First-principles data

Q: What does r2SCAN+U give for SrLaCuAlO5 in Pbcm?
A: The La quadrupolar coupling magnitude is 106 MHz, the highest pure quadrupole resonance frequency of lanthanum is 22.7 MHz, the principal component of the electric field gradient at the copper site is -9.58 ×10²¹ V/m², the EFG asymmetry parameter η at the Cu site is 0.05, the Cu quadrupolar coupling magnitude is 51.0 MHz and the highest pure quadrupole resonance frequency of copper is 25.5 MHz.

Task: estimate the r2SCAN+rVV10 result for beta-hafnium nitride chloride.
Answer: N quadrupolar coupling magnitude 0.331 MHz, highest pure quadrupole resonance frequency of nitrogen 0.248 MHz, principal component of the electric field gradient at the chlorine site 1.16 ×10²¹ V/m², EFG asymmetry parameter η at the Cl site 0.00, Cl quadrupolar coupling magnitude 2.30 MHz and highest pure quadrupole resonance frequency of chlorine 1.15 MHz

Q: What does r2SCAN+rVV10 give for K4HI2Cl in P2/m?
A: The Cl quadrupolar coupling magnitude is 2.98 MHz and the highest pure quadrupole resonance frequency of chlorine is 1.51 MHz.

Task: estimate the r2SCAN+rVV10 result for RbSrYCl<sub>6</sub> in P-31c, no. 163.
Answer: Sr quadrupolar coupling magnitude 16.7 MHz, highest pure quadrupole resonance frequency of strontium 2.79 MHz, principal component of the electric field gradient at the yttrium site 0.25 ×10²¹ V/m², EFG asymmetry parameter η at the Y site 0.00, principal component of the electric field gradient at the chlorine site 3.09 ×10²¹ V/m² and EFG asymmetry parameter η at the Cl site 0.83

Task: estimate the r2SCAN meta-GGA result for YbAsO4 in I41/amd.
Answer: O quadrupolar coupling magnitude 7.93 MHz and highest pure quadrupole resonance frequency of oxygen 2.37 MHz

Q: What does r2SCAN meta-GGA give for Hf<sub>3</sub>Zr<sub>3</sub>IrSb<sub>2</sub> in P-62m, no. 189?
A: The Zr quadrupolar coupling magnitude is 25.6 MHz, the highest pure quadrupole resonance frequency of zirconium is 7.11 MHz, the principal component of the electric field gradient at the antimony site is -0.72 ×10²¹ V/m², the EFG asymmetry parameter η at the Sb site is 0.00, the Sb quadrupolar coupling magnitude is 9.41 MHz and the highest pure quadrupole resonance frequency of antimony is 2.82 MHz.

Task: estimate the r2SCAN meta-GGA result for Hf3Nb2Ge3 in P63/mcm.
Answer: Nb quadrupolar coupling magnitude 33.3 MHz, highest pure quadrupole resonance frequency of niobium 5.55 MHz, principal component of the electric field gradient at the germanium site 6.49 ×10²¹ V/m², EFG asymmetry parameter η at the Ge site 0.50, Ge quadrupolar coupling magnitude 30.8 MHz and highest pure quadrupole resonance frequency of germanium 5.02 MHz

Q: What does r2SCAN meta-GGA give for CaMgZn in Pnma, no. 62?
A: The Mg quadrupolar coupling magnitude is 2.94 MHz, the highest pure quadrupole resonance frequency of magnesium is 0.862 MHz, the principal component of the electric field gradient at the zinc site is 1.89 ×10²¹ V/m², the EFG asymmetry parameter η at the Zn site is 0.52, the Zn quadrupolar coupling magnitude is 5.59 MHz and the highest pure quadrupole resonance frequency of zinc is 1.60 MHz.

Q: What does r2SCAN meta-GGA give for ScNi<sub>4</sub>B<sub>4</sub> in P4<sub>2</sub>/nmc, no. 137?
A: The Ni quadrupolar coupling magnitude is 10.3 MHz, the highest pure quadrupole resonance frequency of nickel is 5.20 MHz, the principal component of the electric field gradient at the boron site is -0.76 ×10²¹ V/m², the EFG asymmetry parameter η at the B site is 0.20, the B quadrupolar coupling magnitude is 0.745 MHz and the highest pure quadrupole resonance frequency of boron is 0.375 MHz.

Task: estimate the r2SCAN+rVV10 result for Rb2NiPt2Se4 in Fmmm.
Answer: Ni quadrupolar coupling magnitude 50.3 MHz, highest pure quadrupole resonance frequency of nickel 25.5 MHz, principal component of the electric field gradient at the selenium site -8.10 ×10²¹ V/m² and EFG asymmetry parameter η at the Se site 0.88

Q: What does r2SCAN+rVV10 give for RbNa<sub>2</sub>PSe<sub>4</sub> in P-42<sub>1</sub>c, no. 114?
A: The Na quadrupolar coupling magnitude is 2.38 MHz, the highest pure quadrupole resonance frequency of sodium is 1.20 MHz, the principal component of the electric field gradient at the phosphorus site is 0.197 ×10²¹ V/m², the EFG asymmetry parameter η at the P site is 0.00, the principal component of the electric field gradient at the selenium site is 48.6 ×10²¹ V/m² and the EFG asymmetry parameter η at the Se site is 0.06.

Task: estimate the r2SCAN meta-GGA result for Ba<sub>2</sub>ThHfO<sub>6</sub> in I4/m, no. 87.
Answer: Th quadrupolar coupling magnitude 49.4 MHz, highest pure quadrupole resonance frequency of thorium 14.8 MHz, principal component of the electric field gradient at the hafnium site -0.088 ×10²¹ V/m², EFG asymmetry parameter η at the Hf site 0.00, Hf quadrupolar coupling magnitude 7.15 MHz and highest pure quadrupole resonance frequency of hafnium 1.53 MHz